* Sc2MnIr3 [#194]: DFT-r2SCAN plasma frequency 1.74 eV, rms electron group velocity at E_F 1.69 ×10⁵ m/s, ρλ 29.7 ×10⁻¹⁶ Ω m², lowest plasma frequency ω_p 1.58 eV, maximum Drude plasma frequency 1.82 eV, resistivity × MFP along the best axis 27.5 ×10⁻¹⁶ Ω m²
* Rb3U3GeSe8 [#166]: r2SCAN+rVV10 plasma frequency 1.23 eV, rms electron group velocity at E_F 2.58 ×10⁵ m/s, ρλ 87.3 ×10⁻¹⁶ Ω m², lowest plasma frequency ω_p 0.02 eV, maximum Drude plasma frequency 1.50 eV, resistivity × MFP along the best axis 58.2 ×10⁻¹⁶ Ω m²
* Rb2LaPaS4 [P2/m]: r2SCAN+rVV10 plasma frequency 0.71 eV, rms electron group velocity at E_F 1.19 ×10⁵ m/s, ρλ 143 ×10⁻¹⁶ Ω m², lowest plasma frequency ω_p 0.35 eV, maximum Drude plasma frequency 0.84 eV, resistivity × MFP along the best axis 102 ×10⁻¹⁶ Ω m²
* La2Pd2Ge3 [#63]: DFT-r2SCAN plasma frequency 2.26 eV, rms electron group velocity at E_F 3.02 ×10⁵ m/s, ρλ 32.9 ×10⁻¹⁶ Ω m², lowest plasma frequency ω_p 1.73 eV, maximum Drude plasma frequency 2.74 eV, resistivity × MFP along the best axis 24.4 ×10⁻¹⁶ Ω m²